BaN7Si4Y [P6_3mc] by DFT (r2SCAN) → ordinary refractive index 2.210, index of refraction for c-polarized light 2.209
Cr2Mn3O24P6Ti [P1] by hybrid DFT (HSE06) → calculated smallest direct gap 1.40 eV